First-principles data

NiMo6Se8 (P1) by r²SCAN => field gradient Vzz (Ni) -5.66 ×10²¹ V/m², field gradient's asymmetry (Ni) 0.20, quadrupole coupling size (Ni) 22.2 MHz, highest NQR line (Ni) 11.2 MHz
C$_{16}$H$_{12}$FIO$_3$S (P$\bar{1}$, #2) by r²SCAN+rVV10 => field gradient Vzz (S) 1.27 ×10²¹ V/m², field gradient's asymmetry (S) 0.29, quadrupole coupling size (S) 2.14 MHz, highest NQR line (S) 1.08 MHz, field gradient Vzz (I) 106 ×10²¹ V/m², field gradient's asymmetry (I) 0.03
K$_3$AuBi$_2$ (C2/c, #15) by r²SCAN+rVV10 => field gradient Vzz (Bi) -73.6 ×10²¹ V/m², field gradient's asymmetry (Bi) 0.99, quadrupole coupling size (Bi) 751 MHz, highest NQR line (Bi) 115 MHz
YCr$_2$Al$_{20}$ (Fd$\bar{3}$m, #227) by r²SCAN => field gradient Vzz (Y) 0.00 ×10²¹ V/m², field gradient Vzz (Cr) -1.80 ×10²¹ V/m², field gradient's asymmetry (Cr) 0.00, quadrupole coupling size (Cr) 6.52 MHz, highest NQR line (Cr) 3.26 MHz
YScNi$_2$Si$_4$ (Amm2, #38) by r²SCAN => field gradient Vzz (Y) 5.04 ×10²¹ V/m², field gradient's asymmetry (Y) 0.20, field gradient Vzz (Sc) 1.58 ×10²¹ V/m², field gradient's asymmetry (Sc) 0.29, quadrupole coupling size (Sc) 8.40 MHz, highest NQR line (Sc) 1.78 MHz
Nb3VMn2 (P4/mmm) by r²SCAN => field gradient Vzz (V) 2.23 ×10²¹ V/m², field gradient's asymmetry (V) 0.00, quadrupole coupling size (V) 2.80 MHz, highest NQR line (V) 0.601 MHz, field gradient Vzz (Mn) -1.04 ×10²¹ V/m², field gradient's asymmetry (Mn) 0.00
HgZn(SCN)$_4$ (I$\bar{4}$, #82) by r²SCAN => field gradient Vzz (N) -2.74 ×10²¹ V/m², field gradient's asymmetry (N) 0.71, quadrupole coupling size (N) 1.36 MHz, highest NQR line (N) 1.26 MHz, field gradient Vzz (S) 19.7 ×10²¹ V/m², field gradient's asymmetry (S) 0.74
VPt6Zn (P4/mmm) by r²SCAN => field gradient Vzz (V) -2.33 ×10²¹ V/m², field gradient's asymmetry (V) 0.00, quadrupole coupling size (V) 2.93 MHz, highest NQR line (V) 0.629 MHz, field gradient Vzz (Zn) 0.90 ×10²¹ V/m², field gradient's asymmetry (Zn) 0.00
Ta$_2$B (I4/mcm, #140) by r²SCAN => field gradient Vzz (Ta) 3.15 ×10²¹ V/m², field gradient's asymmetry (Ta) 0.88, quadrupole coupling size (Ta) 241 MHz, highest NQR line (Ta) 47.4 MHz, field gradient Vzz (B) 1.35 ×10²¹ V/m², field gradient's asymmetry (B) 0.00
Sr$_2$AuAs (Amm2, #38) by r²SCAN+rVV10 => field gradient Vzz (As) -10.5 ×10²¹ V/m², field gradient's asymmetry (As) 0.11, quadrupole coupling size (As) 78.9 MHz, highest NQR line (As) 39.5 MHz
GdYCF2 (P3m1) by r²SCAN => field gradient Vzz (C) 0.037 ×10²¹ V/m², field gradient's asymmetry (C) 0.13
La$_2$In$_8$Sn (P4/mmm, #123) by r²SCAN => field gradient Vzz (La) 2.92 ×10²¹ V/m², field gradient's asymmetry (La) 0.00, quadrupole coupling size (La) 14.6 MHz, highest NQR line (La) 3.12 MHz, field gradient Vzz (Sn) 10.1 ×10²¹ V/m², field gradient's asymmetry (Sn) 0.00
KHgCoCl5 (C2/c) by r²SCAN+U+rVV10 => field gradient Vzz (K) 1.51 ×10²¹ V/m², field gradient's asymmetry (K) 0.24, quadrupole coupling size (K) 2.20 MHz, highest NQR line (K) 1.11 MHz, field gradient Vzz (Co) -1.80 ×10²¹ V/m², field gradient's asymmetry (Co) 0.83
ZrIr$_4$Zn$_2$Sn (P4/mmm, #123) by r²SCAN => field gradient Vzz (Zr) -2.11 ×10²¹ V/m², field gradient's asymmetry (Zr) 0.00, quadrupole coupling size (Zr) 8.96 MHz, highest NQR line (Zr) 2.69 MHz, field gradient Vzz (Sn) -2.42 ×10²¹ V/m², field gradient's asymmetry (Sn) 0.00
AgScGeS$_3$ (Cmcm, #63) by r²SCAN => field gradient Vzz (Ag) -16.9 ×10²¹ V/m², field gradient's asymmetry (Ag) 0.07, field gradient Vzz (Sc) 3.80 ×10²¹ V/m², field gradient's asymmetry (Sc) 0.10, quadrupole coupling size (Sc) 20.2 MHz, highest NQR line (Sc) 4.33 MHz
Au$_3$InBi (P2$_1$/m, #11) by r²SCAN => field gradient Vzz (In) -3.12 ×10²¹ V/m², field gradient's asymmetry (In) 0.14, quadrupole coupling size (In) 58.2 MHz, highest NQR line (In) 9.68 MHz, field gradient Vzz (Bi) 28.1 ×10²¹ V/m², field gradient's asymmetry (Bi) 0.36
Cu$_2$Zn (Cmmm, #65) by r²SCAN => field gradient Vzz (Zn) -0.63 ×10²¹ V/m², field gradient's asymmetry (Zn) 0.26, quadrupole coupling size (Zn) 1.86 MHz, highest NQR line (Zn) 0.552 MHz
ZrNb2Ru3 (P4/mmm) by r²SCAN => field gradient Vzz (Zr) -0.58 ×10²¹ V/m², field gradient's asymmetry (Zr) 0.00, quadrupole coupling size (Zr) 2.47 MHz, highest NQR line (Zr) 0.740 MHz, field gradient Vzz (Nb) -0.11 ×10²¹ V/m², field gradient's asymmetry (Nb) 0.00
Na$_3$Cr$_2$PaSe$_6$ (C2/m, #12) by r²SCAN => field gradient Vzz (Cr) -0.27 ×10²¹ V/m², field gradient's asymmetry (Cr) 0.15, quadrupole coupling size (Cr) 0.970 MHz, highest NQR line (Cr) 0.487 MHz
Cs$_2$TeBr$_4$Cl$_2$ (I4/mmm, #139) by r²SCAN+rVV10 => field gradient Vzz (Br) 36.3 ×10²¹ V/m², field gradient's asymmetry (Br) 0.02, quadrupole coupling size (Br) 271 MHz, highest NQR line (Br) 136 MHz, field gradient Vzz (Cl) 16.2 ×10²¹ V/m², field gradient's asymmetry (Cl) 0.00
RuRh$_3$Ga$_4$ (P4/mmm, #123) by r²SCAN => field gradient Vzz (Ga) -1.11 ×10²¹ V/m², field gradient's asymmetry (Ga) 0.88, quadrupole coupling size (Ga) 4.58 MHz, highest NQR line (Ga) 2.57 MHz
Bi$_2$AlCrO$_6$ (R3, #146) by r²SCAN+U => field gradient Vzz (Al) 0.43 ×10²¹ V/m², field gradient's asymmetry (Al) 0.00, quadrupole coupling size (Al) 1.51 MHz, highest NQR line (Al) 0.453 MHz, field gradient Vzz (Cr) 0.44 ×10²¹ V/m², field gradient's asymmetry (Cr) 0.00
SrCaZn$_2$In$_2$ (P$\bar{3}$m1, #164) by r²SCAN => field gradient Vzz (Sr) -1.58 ×10²¹ V/m², field gradient's asymmetry (Sr) 0.00, quadrupole coupling size (Sr) 11.6 MHz, highest NQR line (Sr) 1.94 MHz, field gradient Vzz (Ca) 0.94 ×10²¹ V/m², field gradient's asymmetry (Ca) 0.00
Zn(NO$_3$)$_2$·2H$_2$O (P2$_1$/c, #14) by r²SCAN+rVV10 => field gradient Vzz (Zn) -6.10 ×10²¹ V/m², field gradient's asymmetry (Zn) 0.10, quadrupole coupling size (Zn) 18.0 MHz, highest NQR line (Zn) 5.39 MHz, field gradient Vzz (N) 0.94 ×10²¹ V/m², field gradient's asymmetry (N) 0.53